When Cs2NaZnF6 [Fm-3m] (at 4 GPa) is calculated with PBEsol (remark: without LO-TO splitting), the highest-frequency Γ mode without LO–TO splitting is 427 cm-1.